crystal; symmetry; theory; CIELAB lightness L*; redness (a*); CIELAB b*; C*_ab
Zr3GaAl3; C2/m; r2SCAN meta-GGA; 74; 0.00; 2; 2
SrNiSn2; Pnma; r2SCAN meta-GGA; 75; -4; -1; 4
SrMgPdSi2; I-4m2; r2SCAN meta-GGA; 70; -1; -3; 3
Pt3Cu2; R-3m; r2SCAN meta-GGA; 85; 1; 4; 4
HfTi3Al2; P-3m1; r2SCAN meta-GGA; 78; 0.00; 0.00; 1
YSnBi2; P4/mmm; r2SCAN+rVV10; 82; 2; 5; 5
ZrTiTa2; F-43m; r2SCAN meta-GGA; 71; 9; -1; 9
Zr12AlSn3; P4/mmm; r2SCAN meta-GGA; 77; 0.00; -2; 2
PtRhTe6; R-3; r2SCAN+rVV10; 83; 1; -1; 1
CaLa2ZrAs4; P2/m; r2SCAN+rVV10; 67; 3; 2; 4
Ba2GeSi; Amm2; r2SCAN meta-GGA; 69; 1; -4; 4
YCoAl2; Cmcm; r2SCAN meta-GGA; 77; 1; -2; 3